Simulation summary

monoclinic CuSi2W (C2/m) was studied in r2SCAN, where its cell volume V equals 313.2 Å³, its number of formula units Z equals 6 and its volume per atom equals 13.05 Å³. tetragonal CaO6V2 (I4/mmm) was studied in r2SCAN, where its cell volume V (18 atoms) equals 233.5 Å³.